DFT results

Task: estimate the r2SCAN meta-GGA result for BaAg8Zn4 [I4/mmm].
Answer: K_0 78 GPa

Task: estimate the HSE06 hybrid DFT result for KH₂PO₃S [Cm, #8].
Answer: computed minimum direct band gap 6.05 eV and computed band gap with SOC 5.98 eV

Q: What does r2SCAN meta-GGA give for Ru₃Ni₂Al₅ [P4/mmm, #123]?
A: The ρ_calc is 7.253 g/cm³, the average nearest-neighbor distance ⟨d_NN⟩ is 2.528 Å, the lattice constant a is 2.973 Å, the c-axis lattice parameter is 14.39 Å and the mean Ni-site bond distance (CN = 14) is 2.686 Å.

Task: estimate the r2SCAN meta-GGA result for La3Cd2As6 [C2/m].
Answer: C44 31.1 GPa, C55 43.1 GPa, C66 45.5 GPa, C15 -3.4 GPa, C25 2.3 GPa and C35 -1.4 GPa

Q: What does r2SCAN with HSE06 band edges give for Ga on Ge's site in Ge(SeO3)2 [P21/c] (in the growth that favours it most)?
A: The energy of defect formation with the Fermi level at the gap centre is -0.14 eV.

Q: What does r2SCAN meta-GGA give for antiperovskite Fe₃PdN?
A: The total magnetic moment per atom is 1.76 μB/atom.

Q: What does HSE06+SOC give for p-type carriers in La₂ScTaO₇ [Imma, #74]?
A: The maximum power factor per unit relaxation time (PF/τ) at 300 K is 12 ×10¹⁰ W/(m K² s), the maximum power factor per unit relaxation time (PF/τ) at 600 K is 22 ×10¹⁰ W/(m K² s) and the maximum power factor per unit relaxation time (PF/τ) at 900 K is 25 ×10¹⁰ W/(m K² s).

Task: estimate the r2SCAN meta-GGA result for TaTiNb4Mo6 [Cmmm] (2 + 2 superlattice).
Answer: ρ_calc 9.844 g/cm³, average nearest-neighbor distance ⟨d_NN⟩ 2.771 Å, lattice constant a 4.541 Å, unit-cell parameter b 13.62 Å, c-axis lattice parameter 12.83 Å and average distance from Ti to its 8 nearest neighbors 2.780 Å

Task: estimate the r2SCAN meta-GGA result for Mg₂TaNi₃Bi₃ [Cc, #9].
Answer: main component V_zz of the EFG tensor at Ta -3.05 ×10²¹ V/m², (V_xx − V_yy)/V_zz at the Ta site 0.60, unsigned quadrupole coupling constant (QCC) of Ta 234 MHz and highest Ta NQR frequency 48.3 MHz

Q: What does HSE06+SOC give for mobile electrons in Ruddlesden–Popper Cs₂SnI₂Cl₂?
A: The maximum power factor per unit relaxation time (PF/τ) at 300 K is 5.6 ×10¹⁰ W/(m K² s), the maximum power factor per unit relaxation time (PF/τ) at 600 K is 18 ×10¹⁰ W/(m K² s) and the maximum power factor per unit relaxation time (PF/τ) at 900 K is 34 ×10¹⁰ W/(m K² s).

Q: What does DFT (PBEsol) give for post-perovskite aluminium oxide?
A: The hole effective mass (harmonic mean over directions) is 1.009 m0.

Task: estimate the r2SCAN+rVV10 result for GeSb₂Se₄ [R3m, #160].
Answer: distance between the nearest germanium and selenium atoms 2.63 Å and distance between the nearest antimony and selenium atoms 2.78 Å

Q: What does PET-OMat-S (machine-learned potential) give for Sc2Ni3Zn [P63/mmc]?
A: The single-crystal elastic constant C44 is 27.37 GPa, the ν_H is 0.335, the polycrystalline longitudinal sound velocity is 5.400 km s⁻¹, the polycrystalline transverse sound velocity is 2.688 km s⁻¹ and the elastic-constant Debye temperature T_D is 369.4 K.

Q: What does r2SCAN+rVV10 give for amorphous In0.42Si0.3Mg0.14Zn0.14O1.51 (remark: a learned potential made the glass; this method failed its lab check; its conductivities tend to be low)?
A: The Allen–Feldman thermal conductivity κ_AF at T = 100 K is 0.384 W/m-K, the Allen–Feldman thermal conductivity κ_AF at T = 150 K is 0.504 W/m-K, the Allen–Feldman thermal conductivity κ_AF at T = 200 K is 0.584 W/m-K, the Allen–Feldman thermal conductivity κ_AF at T = 250 K is 0.640 W/m-K, the Allen–Feldman thermal conductivity κ_AF at T = 400 K is 0.730 W/m-K and the Allen–Feldman thermal conductivity κ_AF at T = 500 K is 0.759 W/m-K.

Task: estimate the r2SCAN meta-GGA result for the neutral Ca vacancy in perovskite calcium iridate (Ca-rich).
Answer: formation enthalpy 7.06 eV

Q: What does r2SCAN+rVV10 with HSE06 band edges give for a F-on-S substitution in cesium tetrathioarsenate [Pnma, #62] (site 4c at 0.21 0.25 0.75, in the growth that favours it most) (remark: further charges may be stable)?
A: The defect formation energy at the valence band maximum (q = +1) is -0.98 eV, the defect formation energy at the valence band maximum (q = 0) is 0.85 eV and the defect formation energy at the valence band maximum (q = -1) is 2.57 eV.

Task: estimate the HSE06 hybrid DFT result for Cu₂NiTe₃ [P2₁/m, #11].
Answer: computed E_gap 0.00 eV

Q: What does r2SCAN+rVV10 give for the interface between Fe(110) and MoN(101̄0)?
A: The work of separation W_sep is 3.57 J m-2, the W_ad (capped at 2γ_metal) is 3.57 J m-2, the Young's contact angle is 75 degrees and the separation between the metal and substrate slabs is 1.64 Å.

Task: estimate the r2SCAN meta-GGA result for sodium triborate [Pna2₁, #33].
Answer: main component V_zz of the EFG tensor at Na -1.18 ×10²¹ V/m², (V_xx − V_yy)/V_zz at the Na site 0.76, unsigned quadrupole coupling constant (QCC) of Na 2.97 MHz and highest Na NQR frequency 1.62 MHz

Q: What does r2SCAN meta-GGA give for MnPd₂(100) surface [Pnma, #62] (terminated by MnPd over Pd)?
A: The surface energy is 1.84 J m-2.

Task: estimate the r2SCAN+rVV10 result for K3Ce2PrS6 [C2/m].
Answer: electron effective mass m* 1.00 m0

Task: estimate the r2SCAN+SOC result for Ba₃CoSn₂O₉ [P3̄m1, #164].
Answer: Co orbital magnetic moment (spin quantization axis along a) 0.056 μ_B

Q: What does r2SCAN+rVV10 give for a CuAlS₂(110)/Cu₂SiSe₃(010) junction?
A: The work of separation W_sep is 1.25 J m-2, the minimum interfacial distance is 2.23 Å and the interface dipole is -0.181 eV.

Task: estimate the r2SCAN+U+rVV10 result for CsPb2CrBr8 [P-1].
Answer: main component V_zz of the EFG tensor at Cs -3.50 ×10²¹ V/m², (V_xx − V_yy)/V_zz at the Cs site 0.86, unsigned quadrupole coupling constant (QCC) of Cs 0.291 MHz, highest Cs NQR frequency 0.057 MHz, main component V_zz of the EFG tensor at Pb -10.7 ×10²¹ V/m² and (V_xx − V_yy)/V_zz at the Pb site 1

Task: estimate the HSE06 hybrid DFT result for Ag2HgSiSe4 [Pmn21].
Answer: computed E_gap 1.03 eV

Q: What does r2SCAN+rVV10 give for La2IrCl [R-3m]?
A: The Bader partial charge averaged over La sites is 1.46 e, the Bader partial charge averaged over Ir sites is -2.03 e and the Bader partial charge averaged over Cl sites is -0.88 e.

Task: estimate the r2SCAN+U result for TlNiP₃O₉ [R3, #146].
Answer: ΔH_f -2.18 eV per atom

Q: What does r2SCAN+rVV10 give for Cs2SnI4 [I4/mmm]?
A: The Bader partial charge averaged over Cs sites is 0.85 e, the Bader partial charge averaged over Sn sites is 0.95 e and the Bader partial charge averaged over I sites is -0.66 e.

Task: estimate the r2SCAN meta-GGA result for RuSeS [Pmn2₁, #31].
Answer: ΔH_f -0.57 eV per atom

Task: estimate the r2SCAN+rVV10 result for C₁₈H₂₀N₂NiO₄ [P1̄, #2].
Answer: ΔH_f -0.18 eV per atom

Task: estimate the DFT (PBEsol) result for TiVCr2N4 [Pmm2] (at 4.5 GPa) (remark: doubtful: two programs disagree under PBEsol).
Answer: reflectance at 589 nm 57.04 %, k at 589 nm 3.362 and k at 193 nm 1.961

Task: estimate the r2SCAN meta-GGA result for SbB4P3As2 [R3m] (at 6 GPa).
Answer: density of electronic states g(E) within roughly 0.2 eV on either side of the Fermi level 0.100 states/eV per atom